{"compound": "Ca3SiO", "space_group": "Imma, no. 74", "system": "[100] axis strained uniaxially by -2%", "method": "DFT-HSE06", "longest distance from Si to its first shell of neighbours [Å]": 3.614, "mean transverse strain [%]": 0.356}
{"compound": "SiI3At", "space_group": "Pmn21, no. 31", "system": "P = 4 GPa", "method": "HSE06+D3", "longest distance from Si to its first shell of neighbours [Å]": 2.490, "change in volume [%]": -29.32}